DFT results

La8RuIrPt2 [P2/m], neutral La vacancy (next to 1 Ir and 2 Pt), 24-atom cell; r²SCAN; DOS near EF (about ±0.4 eV) 0.892 states/eV per atom
CrMoPt4 [P4/mmm]; HSE06; DOS near EF (about ±0.4 eV) 0.612 states/eV per atom
Pt7Ni3 [C2/m], ferromagnetic configuration; BEEF-vdW; DOS near EF (about ±0.4 eV) 1.433 states/eV per atom; degree of spin polarisation around EF -32.84 %; largest single-site spin moment (m_max) 0.726 μB
Pd2Au5Zn [Pbam]; MS-PBEl; DOS near EF (about ±0.4 eV) 0.292 states/eV per atom
Mo2V2S3Te5 [P3m1]; v2-sregTM; DOS near EF (about ±0.4 eV) 0.333 states/eV per atom; degree of spin polarisation around EF -10.64 %; largest single-site spin moment (m_max) 0.945 μB
CoNiTe4 [P21/c]; WC; DOS near EF (about ±0.4 eV) 0.658 states/eV per atom
Y2CoNiB2N2 [P-4m2], neutral B-on-N antisite, 32-atom cell; PBEsol; DOS near EF (about ±0.4 eV) 0.287 states/eV per atom
CaPtAuAl2 [P4/nmm], Au(Ca)[0], simulation box of 30 atoms; PBEsol; DOS near EF (about ±0.4 eV) 0.460 states/eV per atom